{"compound": "monoclinic BaRh2In2", "space_group": "C2/m", "method": "r2SCAN", "5p-projected electron count per In site in the occupied bands": 2.1, "barycentre of the filled part of the In 5p band referenced to the Fermi energy [eV]": -2.51}
{"compound": "tetragonal Pd12P5", "space_group": "I4/m", "method": "r2SCAN", "4d-projected electron count per Pd site in the occupied bands": 9.1, "barycentre of the filled part of the Pd 4d band referenced to the Fermi energy [eV]": -3.56, "3p-projected electron count per P site in the occupied bands": 3.5, "barycentre of the filled part of the P 3p band referenced to the Fermi energy [eV]": -5.34}
{"compound": "Sc3Bi2Sb", "space_group": "Immm", "method": "r2SCAN+rVV10", "3d-projected electron count per Sc site in the occupied bands": 1.8, "barycentre of the filled part of the Sc 3d band referenced to the Fermi energy [eV]": -2.16, "6s-projected electron count per Bi site in the occupied bands": 1.7, "barycentre of the filled part of the Bi 6s band referenced to the Fermi energy [eV]": -11.05, "6p-projected electron count per Bi site in the occupied bands": 4.0, "barycentre of the filled part of the Bi 6p band referenced to the Fermi energy [eV]": -2.50}
{"compound": "orthorhombic Hf4Ga3Al", "space_group": "Pmm2", "method": "r2SCAN", "5d-projected electron count per Hf site in the occupied bands": 3.0, "barycentre of the filled part of the Hf 5d band referenced to the Fermi energy [eV]": -1.78, "4s-projected electron count per Ga site in the occupied bands": 1.0, "barycentre of the filled part of the Ga 4s band referenced to the Fermi energy [eV]": -6.94, "4p-projected electron count per Ga site in the occupied bands": 2.5, "barycentre of the filled part of the Ga 4p band referenced to the Fermi energy [eV]": -2.75}
{"compound": "monoclinic Sc4Ni2InGe4", "space_group": "C2/m", "method": "r2SCAN", "3d-projected electron count per Sc site in the occupied bands": 1.9, "barycentre of the filled part of the Sc 3d band referenced to the Fermi energy [eV]": -2.06, "3d-projected electron count per Ni site in the occupied bands": 8.9, "barycentre of the filled part of the Ni 3d band referenced to the Fermi energy [eV]": -2.10, "5s-projected electron count per In site in the occupied bands": 1.1, "barycentre of the filled part of the In 5s band referenced to the Fermi energy [eV]": -6.38}
{"compound": "monoclinic LaYRu2Si4", "space_group": "Pm", "method": "r2SCAN", "5d-projected electron count per La site in the occupied bands": 2.3, "barycentre of the filled part of the La 5d band referenced to the Fermi energy [eV]": -2.69, "4f-projected electron count per La site in the occupied bands": 0.2, "barycentre of the filled part of the La 4f band referenced to the Fermi energy [eV]": -1.90, "4d-projected electron count per Y site in the occupied bands": 2.1, "barycentre of the filled part of the Y 4d band referenced to the Fermi energy [eV]": -2.56}
{"compound": "cubic Tl2NiInF6", "space_group": "Fm-3m", "method": "r2SCAN+U", "6s-projected electron count per Tl site in the occupied bands": 1.8, "DOS-weighted average of E − E_VBM over occupied Tl 6s states [eV]": -5.38, "6p-projected electron count per Tl site in the occupied bands": 0.5, "DOS-weighted average of E − E_VBM over occupied Tl 6p states [eV]": -5.91, "3d-projected electron count per Ni site in the occupied bands": 8.2, "DOS-weighted average of E − E_VBM over occupied Ni 3d states [eV]": -4.62}
{"compound": "cubic perovskite CsEuF3", "method": "r2SCAN", "5p-projected electron count per Cs site in the occupied bands": 5.9, "barycentre of the filled part of the Cs 5p band referenced to the Fermi energy [eV]": -11.92, "5d-projected electron count per Eu site in the occupied bands": 0.7, "barycentre of the filled part of the Eu 5d band referenced to the Fermi energy [eV]": -8.00, "4f-projected electron count per Eu site in the occupied bands": 6.9, "barycentre of the filled part of the Eu 4f band referenced to the Fermi energy [eV]": -0.16}
{"compound": "triclinic C17H11N3", "space_group": "P-1", "method": "r2SCAN+rVV10", "2p-projected electron count per C site in the occupied bands": 2.7, "DOS-weighted average of E − E_VBM over occupied C 2p states [eV]": -4.93, "1s-projected electron count per H site in the occupied bands": 0.7, "DOS-weighted average of E − E_VBM over occupied H 1s states [eV]": -5.87, "2p-projected electron count per N site in the occupied bands": 3.5, "DOS-weighted average of E − E_VBM over occupied N 2p states [eV]": -3.55}
{"compound": "orthorhombic CsSnPO4", "space_group": "Pnma", "method": "r2SCAN", "5p-projected electron count per Cs site in the occupied bands": 6.0, "DOS-weighted average of E − E_VBM over occupied Cs 5p states [eV]": -7.25, "5s-projected electron count per Sn site in the occupied bands": 1.6, "DOS-weighted average of E − E_VBM over occupied Sn 5s states [eV]": -3.73, "5p-projected electron count per Sn site in the occupied bands": 1.2, "DOS-weighted average of E − E_VBM over occupied Sn 5p states [eV]": -3.23}
{"compound": "trigonal SrRhAsO6", "space_group": "P312", "method": "r2SCAN", "2p-projected electron count per O site in the occupied bands": 4.9, "DOS-weighted average of E − E_VBM over occupied O 2p states [eV]": -3.32}
{"compound": "tetragonal Sr2Au3GaAl4", "space_group": "P-4m2", "method": "r2SCAN", "5d-projected electron count per Au site in the occupied bands": 9.6, "barycentre of the filled part of the Au 5d band referenced to the Fermi energy [eV]": -5.38, "4s-projected electron count per Ga site in the occupied bands": 1.2, "barycentre of the filled part of the Ga 4s band referenced to the Fermi energy [eV]": -6.46, "4p-projected electron count per Ga site in the occupied bands": 2.5, "barycentre of the filled part of the Ga 4p band referenced to the Fermi energy [eV]": -3.09}
{"compound": "Rb2CuMnCl5", "space_group": "Cmc21", "method": "r2SCAN+U+rVV10", "4p-projected electron count per Rb site in the occupied bands": 6.0, "DOS-weighted average of E − E_VBM over occupied Rb 4p states [eV]": -10.96, "3d-projected electron count per Cu site in the occupied bands": 9.9, "DOS-weighted average of E − E_VBM over occupied Cu 3d states [eV]": -0.78, "3d-projected electron count per Mn site in the occupied bands": 5.2, "DOS-weighted average of E − E_VBM over occupied Mn 3d states [eV]": -4.72}
{"compound": "orthorhombic HfCuZn2", "space_group": "Cmcm", "method": "r2SCAN", "5d-projected electron count per Hf site in the occupied bands": 3.6, "barycentre of the filled part of the Hf 5d band referenced to the Fermi energy [eV]": -2.08, "3d-projected electron count per Cu site in the occupied bands": 9.7, "barycentre of the filled part of the Cu 3d band referenced to the Fermi energy [eV]": -3.46, "3d-projected electron count per Zn site in the occupied bands": 9.9, "barycentre of the filled part of the Zn 3d band referenced to the Fermi energy [eV]": -7.36}
{"compound": "monoclinic CaPdSn2", "space_group": "P21/m", "method": "r2SCAN", "4d-projected electron count per Pd site in the occupied bands": 9.4, "barycentre of the filled part of the Pd 4d band referenced to the Fermi energy [eV]": -3.39, "5s-projected electron count per Sn site in the occupied bands": 1.5, "barycentre of the filled part of the Sn 5s band referenced to the Fermi energy [eV]": -7.54, "5p-projected electron count per Sn site in the occupied bands": 3.0, "barycentre of the filled part of the Sn 5p band referenced to the Fermi energy [eV]": -2.78}
{"compound": "triclinic Yb2Zn(SO4)2(TeO3)2", "space_group": "P-1", "method": "r2SCAN", "2p-projected electron count per O site in the occupied bands": 4.9, "DOS-weighted average of E − E_VBM over occupied O 2p states [eV]": -2.72}
{"compound": "tetragonal YRuPd2B", "space_group": "P4/mmm", "method": "r2SCAN", "2p-projected electron count per B site in the occupied bands": 2.4, "barycentre of the filled part of the B 2p band referenced to the Fermi energy [eV]": -4.43}
{"compound": "monoclinic CsTl2ScF6", "space_group": "P21/c", "method": "r2SCAN", "3d-projected electron count per Sc site in the occupied bands": 1.0, "DOS-weighted average of E − E_VBM over occupied Sc 3d states [eV]": -3.07, "2p-projected electron count per F site in the occupied bands": 5.6, "DOS-weighted average of E − E_VBM over occupied F 2p states [eV]": -2.39}
{"compound": "Cu3ZnGe", "space_group": "R-3m", "method": "r2SCAN", "3d-projected electron count per Cu site in the occupied bands": 9.8, "barycentre of the filled part of the Cu 3d band referenced to the Fermi energy [eV]": -3.54, "3d-projected electron count per Zn site in the occupied bands": 10, "barycentre of the filled part of the Zn 3d band referenced to the Fermi energy [eV]": -7.65, "4s-projected electron count per Ge site in the occupied bands": 1.6, "barycentre of the filled part of the Ge 4s band referenced to the Fermi energy [eV]": -8.81}
{"compound": "Sr2YAu2", "space_group": "P4/mbm", "method": "r2SCAN", "4d-projected electron count per Y site in the occupied bands": 2.1, "barycentre of the filled part of the Y 4d band referenced to the Fermi energy [eV]": -1.60, "5d-projected electron count per Au site in the occupied bands": 9.8, "barycentre of the filled part of the Au 5d band referenced to the Fermi energy [eV]": -4.88}
{"compound": "tetragonal Rb2Mg2BiAs", "space_group": "P4mm", "method": "r2SCAN+rVV10", "4p-projected electron count per Rb site in the occupied bands": 6.0, "DOS-weighted average of E − E_VBM over occupied Rb 4p states [eV]": -12.15, "6s-projected electron count per Bi site in the occupied bands": 1.8, "DOS-weighted average of E − E_VBM over occupied Bi 6s states [eV]": -9.99, "6p-projected electron count per Bi site in the occupied bands": 4.9, "DOS-weighted average of E − E_VBM over occupied Bi 6p states [eV]": -1.43}
{"compound": "hexagonal ScZrPd4Ga2", "space_group": "P-6m2", "method": "r2SCAN", "3d-projected electron count per Sc site in the occupied bands": 1.6, "barycentre of the filled part of the Sc 3d band referenced to the Fermi energy [eV]": -2.21, "4d-projected electron count per Zr site in the occupied bands": 2.8, "barycentre of the filled part of the Zr 4d band referenced to the Fermi energy [eV]": -2.51, "4d-projected electron count per Pd site in the occupied bands": 9.2, "barycentre of the filled part of the Pd 4d band referenced to the Fermi energy [eV]": -3.65}
{"compound": "monoclinic Sr6Bi2PSe", "space_group": "P21/c", "method": "r2SCAN+rVV10", "6s-projected electron count per Bi site in the occupied bands": 1.8, "barycentre of the filled part of the Bi 6s band referenced to the Fermi energy [eV]": -10.79, "6p-projected electron count per Bi site in the occupied bands": 4.9, "barycentre of the filled part of the Bi 6p band referenced to the Fermi energy [eV]": -2.18, "3p-projected electron count per P site in the occupied bands": 5.0, "barycentre of the filled part of the P 3p band referenced to the Fermi energy [eV]": -2.37}
{"compound": "rhombohedral ThOsH6", "space_group": "R-3m", "method": "r2SCAN", "6d-projected electron count per Th site in the occupied bands": 2.2, "DOS-weighted average of E − E_VBM over occupied Th 6d states [eV]": -3.32, "5f-projected electron count per Th site in the occupied bands": 0.6, "DOS-weighted average of E − E_VBM over occupied Th 5f states [eV]": -1.51, "5d-projected electron count per Os site in the occupied bands": 7.1, "DOS-weighted average of E − E_VBM over occupied Os 5d states [eV]": -1.67}
{"compound": "monoclinic Ba2Zn6GaAl", "space_group": "C2/m", "method": "r2SCAN", "5p-projected electron count per Ba site in the occupied bands": 6.0, "barycentre of the filled part of the Ba 5p band referenced to the Fermi energy [eV]": -13.78, "3d-projected electron count per Zn site in the occupied bands": 10, "barycentre of the filled part of the Zn 3d band referenced to the Fermi energy [eV]": -7.56, "4s-projected electron count per Ga site in the occupied bands": 1.6, "barycentre of the filled part of the Ga 4s band referenced to the Fermi energy [eV]": -6.25}
{"compound": "orthorhombic La3Pt4Zn4", "space_group": "Immm", "method": "r2SCAN", "3d-projected electron count per Zn site in the occupied bands": 10, "barycentre of the filled part of the Zn 3d band referenced to the Fermi energy [eV]": -7.32}
{"compound": "Y3Sc7Pt4", "space_group": "C2/m", "method": "r2SCAN", "4d-projected electron count per Y site in the occupied bands": 2.0, "barycentre of the filled part of the Y 4d band referenced to the Fermi energy [eV]": -1.71, "3d-projected electron count per Sc site in the occupied bands": 1.9, "barycentre of the filled part of the Sc 3d band referenced to the Fermi energy [eV]": -1.62, "5d-projected electron count per Pt site in the occupied bands": 9.0, "barycentre of the filled part of the Pt 5d band referenced to the Fermi energy [eV]": -3.71}
{"compound": "hexagonal DyPdTl", "space_group": "P-62m", "method": "r2SCAN", "6p-projected electron count per Tl site in the occupied bands": 2.2, "barycentre of the filled part of the Tl 6p band referenced to the Fermi energy [eV]": -2.30}
{"compound": "orthorhombic C4H3N3O", "space_group": "Pna21", "method": "r2SCAN+rVV10", "2p-projected electron count per N site in the occupied bands": 3.4, "DOS-weighted average of E − E_VBM over occupied N 2p states [eV]": -5.19}
{"compound": "triclinic Tl4Sn5S12", "space_group": "P-1", "method": "r2SCAN+rVV10", "3p-projected electron count per S site in the occupied bands": 4.6, "DOS-weighted average of E − E_VBM over occupied S 3p states [eV]": -2.11}
{"compound": "triclinic V2OF5", "space_group": "P1", "method": "r2SCAN+U", "3d-projected electron count per V site in the occupied bands": 2.9, "DOS-weighted average of E − E_VBM over occupied V 3d states [eV]": -3.27, "2p-projected electron count per O site in the occupied bands": 4.6, "DOS-weighted average of E − E_VBM over occupied O 2p states [eV]": -4.01, "2p-projected electron count per F site in the occupied bands": 5.6, "DOS-weighted average of E − E_VBM over occupied F 2p states [eV]": -5.10}
{"compound": "monoclinic TiV4Mo", "space_group": "P21/m", "method": "r2SCAN", "3d-projected electron count per Ti site in the occupied bands": 3.0, "barycentre of the filled part of the Ti 3d band referenced to the Fermi energy [eV]": -1.57, "3d-projected electron count per V site in the occupied bands": 3.9, "barycentre of the filled part of the V 3d band referenced to the Fermi energy [eV]": -1.59, "4d-projected electron count per Mo site in the occupied bands": 5.5, "barycentre of the filled part of the Mo 4d band referenced to the Fermi energy [eV]": -2.15}